Calculated properties

[r2SCAN+rVV10] GaGe2Sb (I-42d), interstitial O: partial atomic volume of a single added O atom = 13.9 Å3, change in total cell magnetisation on addition of one oxygen atom = 0.00 μB